DFT-r2SCAN predicts that beta-calcium has a cell volume of 86.91 Å³ and a number of atoms in the cell of 2. optB88-vdW gives CuRbS2Zn [Cmme, no. 67] a unit cell volume of 460.2 Å³, a number of formula units Z of 4 and a volume per atom of 23.01 Å³.